Calculated properties

compound & symmetry & method & result \\
\hline
rhombohedral ZnAlSbTe & #160 & r2SCAN with spin–orbit coupling & valence split off energy 0.69 eV; valence spin splitting 0.00 meV; conduction spin splitting 0.00 meV; conduction spin splitting coefficient α 0.12 eV Å \\
tetragonal ordered Hg$_{0.25}$Cd$_{0.75}$Te & #115 & r2SCAN with spin–orbit coupling & valence split off energy 0.80 eV; valence spin splitting 1 meV; valence spin splitting coefficient α 0.14 eV Å; conduction spin splitting 0.00 meV \\
orthorhombic ordered Hg$_{0.25}$Zn$_{0.75}$Se & #31 & r2SCAN with spin–orbit coupling & valence split off energy 0.34 eV; valence spin splitting 0.00 meV; valence spin splitting coefficient α 0.06 eV Å; conduction spin splitting 0.00 meV; conduction spin splitting coefficient α 0.09 eV Å \\
monoclinic Rb$_2$Hg$_2$Te$_2$Se & #12 & r2SCAN with spin–orbit coupling & valence split off energy 0.50 eV; valence spin splitting 0.00 meV; valence spin splitting coefficient α 0.00 eV Å; conduction spin splitting 0.00 meV; conduction spin splitting coefficient α 0.00 eV Å \\
orthorhombic Sr$_2$MgAsP & #36 & r2SCAN with spin–orbit coupling & valence split off energy 0.14 eV; valence spin splitting 17 meV; valence spin splitting coefficient α 0.41 eV Å; conduction spin splitting 0.00 meV \\
tetragonal Hf$_2$Ni$_2$InSb & #122 & r2SCAN with spin–orbit coupling & valence split off energy 0.10 eV; valence spin splitting 0.00 meV; conduction spin splitting 0.00 meV \\
cubic RbSrCoH$_6$ & #216 & r2SCAN with spin–orbit coupling & valence split off energy 0.089 eV; valence spin splitting 0.00 meV; conduction spin splitting 0.00 meV \\
monoclinic NaCa$_2$AcS$_4$ & #10 & r2SCAN with spin–orbit coupling & valence split off energy 0.070 eV; valence spin splitting 0.00 meV; valence spin splitting coefficient α 0.00 eV Å; conduction spin splitting 0.00 meV; conduction spin splitting coefficient α 0.00 eV Å \\
cubic CuSc$_5$S$_8$ & #216 & r2SCAN with spin–orbit coupling & valence split off energy 0.047 eV; valence spin splitting 0.00 meV; conduction spin splitting 0.00 meV \\
monoclinic Y$_2$Se$_3$ & #11 & r2SCAN with spin–orbit coupling & valence split off energy 0.37 eV; valence spin splitting 0.00 meV; valence spin splitting coefficient α 0.00 eV Å; conduction spin splitting 0.00 meV; conduction spin splitting coefficient α 0.00 eV Å \\
monoclinic Zn$_2$Si$_2$SbAs$_3$ & #5 & r2SCAN with spin–orbit coupling & valence split off energy 0.38 eV; valence spin splitting 3 meV; valence spin splitting coefficient α 0.27 eV Å; conduction spin splitting 0.00 meV; conduction spin splitting coefficient α 0.05 eV Å \\
hexagonal AcSeF & #194 & r2SCAN with spin–orbit coupling & valence split off energy 0.59 eV; valence spin splitting 0.00 meV; valence spin splitting coefficient α 0.00 eV Å; conduction spin splitting 0.00 meV; conduction spin splitting coefficient α 0.00 eV Å \\
FrLiCdTe2 & I-4m2 & r2SCAN with spin–orbit coupling & valence split off energy 0.89 eV; valence spin splitting 0.00 meV; conduction spin splitting 1 meV; conduction spin splitting coefficient α 0.18 eV Å \\
cubic CsLi$_3$Sr$_4$Cl$_{12}$ & #204 & r2SCAN with spin–orbit coupling & valence split off energy 0.016 eV; valence spin splitting 0.00 meV; valence spin splitting coefficient α 0.00 eV Å; conduction spin splitting 0.00 meV; conduction spin splitting coefficient α 0.00 eV Å \\
half-Heusler ThPtSn & - & r2SCAN with spin–orbit coupling & valence split off energy 0.56 eV; valence spin splitting 590 meV; conduction spin splitting 0.00 meV \\
Sr2YNbO6 & Fm-3m & r2SCAN with spin–orbit coupling & valence split off energy 0.018 eV; valence spin splitting 0.00 meV; valence spin splitting coefficient α 0.00 eV Å; conduction split off energy 0.086 eV; conduction spin splitting 0.00 meV \\